Simulation summary

[r²SCAN+rVV10] VPuCsS4 [No. 11]: per-atom electron population of the occupied Cs(5p) states = 6.0, normalized first moment of the occupied Cs 5p projected density of states about E_F = -8.94 eV, per-atom electron population of the occupied Pu(6d) states = 2.1, per-atom electron population of the occupied Pu(5f) states = 5.3, normalized first moment of the occupied Pu 5f projected density of states about E_F = -1.11 eV, per-atom electron population of the occupied V(3d) states = 3.7
[r²SCAN+U] Ta4FeNiO12 [No. 65]: conduction-band effective mass along c = 1.1 m_0, conduction-band effective mass along b = 1.8 m_0, electron effective mass along a = 8.0 m_0